First-principles data

monoclinic Sb2Te3Se2 [Cm]
functional: rev-vdW-DF2
remark: doubtful
volume of the conventional unit cell: 460.8 Å³
number of formula units Z: 2

SrCoSi6 [P4/mmm]
functional: PET-OMat-S (machine-learned potential)
volume of the conventional unit cell (Z = 1): 133.3 Å³

CaSrHf2O6 [P4/mmm]
functional: PET-OMat-S (machine-learned potential)
volume of the conventional unit cell: 139.8 Å³
number of formula units Z: 1

orthorhombic cobalt hydroxide fluoride [Pmn2_1]
functional: r²SCAN
volume of the conventional unit cell: 71.60 Å³
number of formula units Z: 2
volume per atom: 8.950 Å³

tetragonal KCuIn2Se4 [I-42m]
functional: r²SCAN
volume of the conventional unit cell (16 atoms): 472.1 Å³
volume per atom: 29.51 Å³

tetragonal Cs3Pb2F11 [I4/mmm]
functional: r²SCAN
volume of the conventional unit cell (32 atoms): 721.3 Å³

rhombohedral RaPtBr6 [R-3m]
functional: PBE0-1/3
volume of the conventional unit cell (hexagonal axes): 798.7 Å³
number of atoms in the cell: 24

BaAgAsSe3 [P21/m]
functional: r²SCAN
volume of the conventional unit cell (12 atoms): 312.9 Å³
volume per atom: 26.08 Å³

Hf4PtCu [P4/mmm]
functional: r²SCAN
volume of the conventional unit cell: 113.8 Å³
number of atoms in the cell: 6
volume per atom: 18.97 Å³

tetragonal LiBe2BO4 [I-4]
functional: r²SCAN
volume of the conventional unit cell: 110.6 Å³
number of atoms in the cell: 16
volume per atom: 6.910 Å³

LaIrGe [Pnma]
functional: r²SCAN
volume of the conventional unit cell (Z = 4): 249.4 Å³

tetragonal Co5Al4Ge [P4/mmm]
functional: r²SCAN
volume of the conventional unit cell: 115.0 Å³
number of formula units Z: 1

Ca2CrSbO6 [C2/m]
functional: PBEsol
volume of the conventional unit cell: 228.8 Å³
number of formula units Z: 2

cubic ordered Lu3Al0.5Ga0.5N [Fm-3m]
functional: PBEsol
volume of the conventional unit cell: 759.4 Å³
number of atoms in the cell: 40

GaTaO4 [I41md]
functional: r2SCANh
volume of the conventional unit cell (Z = 4): 258.2 Å³
volume per atom: 10.76 Å³

CaCu5-type GdCo5
functional: PBE
volume of the conventional unit cell (Z = 1): 83.52 Å³

Ag6In2Sn [P-1]
functional: r²SCAN
volume of the conventional unit cell (Z = 2): 345.1 Å³
volume per atom: 19.17 Å³

Pb4SnSTe4 [R-3m]
functional: PBEsol
volume of the conventional unit cell (hexagonal axes, Z = 3): 937.7 Å³
volume per atom: 31.26 Å³

Pt5Sn [Cmmm]
functional: PBEsol
volume of the conventional unit cell (12 atoms): 188.5 Å³
volume per atom: 15.71 Å³

tetragonal TaCo2Al [P4/mmm]
functional: r²SCAN
volume of the conventional unit cell (Z = 1): 50.26 Å³

Sr4Mg2SbAs3 [Cm]
functional: r²SCAN
volume of the conventional unit cell: 605.1 Å³
number of formula units Z: 2

trigonal InZnVF6 [P312]
functional: r²SCAN
volume of the conventional unit cell: 144.4 Å³
number of formula units Z: 1

monoclinic ordered SnNi2Se0.5S2.5 [Cm]
functional: PBEsol
volume of the conventional unit cell (24 atoms): 400.5 Å³

tetragonal YScAlN3 [I4mm]
functional: PBE
volume of the conventional unit cell (Z = 2): 144.1 Å³

CaY4Co4RuC5 [P42/m]
functional: r²SCAN
volume of the conventional unit cell (Z = 2): 470.7 Å³

trigonal SrCa2N2 [P-3m1]
functional: HSE06
volume of the conventional unit cell (Z = 1): 92.39 Å³

Ga2AsSb [Pmm2]
functional: r²SCAN
volume of the conventional unit cell: 308.2 Å³
number of atoms in the cell: 12

orthorhombic Pb2SnTiO6 [Imm2]
functional: LDA+U
volume of the conventional unit cell: 256.6 Å³
number of formula units Z: 2

fluorite-type CoSi2 [Fm-3m]
functional: PBEsol
volume of the conventional unit cell (Z = 4): 150.0 Å³

tetragonal Sc3VCo4 [P4/mmm]
functional: SevenNet-0 (machine-learned potential)
volume of the conventional unit cell: 114.6 Å³
number of atoms in the cell: 8

benitoite (BaTiSi3O9)
functional: PBEsol
volume of the conventional unit cell: 378.1 Å³
number of formula units Z: 2

trigonal Ge2SiTe3 [P3m1]
functional: r2SCAN+rVV10
volume of the conventional unit cell (Z = 1): 158.4 Å³